{"formula": "TlLi3", "sg": "Fm-3m, cubic", "xc": "DFT (PBEsol)", "ρ_max/ρ_min over crystal directions": 1.00, "intrinsic (phonon-limited) resistivity along the easy transport direction at 300 K [uOhm cm]": 15.01, "electrical resistivity of a square nanowire 8 nm wide at 300 K [uOhm cm]": 26.9, "electron mean free time in the Drude model at 300 K [fs]": 7.5, "plasma frequency (PBEsol) [eV]": 6.61, "Ziman resistivity ρ_e-ph at T = 77 K [uOhm cm]": 2.70}